First-principles data

crystal & theory & electron barrier from the lower sheet into the upper [eV] \\
\hline
BiOCl/Mo$_{0.5}$W$_{0.5}$S$_2$ bilayer & r2SCAN+rVV10 with HSE06 band edges & -0.663 \\
ZrNBr/GeH bilayer & r2SCAN+rVV10 with HSE06 band edges & -1.26 \\
PtSTe on HfSSe & r2SCAN+rVV10 with HSE06 band edges & 0.909 \\
phosphorene/BiI$_3$ bilayer & r2SCAN+rVV10 with HSE06 band edges & 0.793 \\
CdBr2 on In2Se3-tet & r2SCAN+rVV10 with HSE06 band edges & 0.470 \\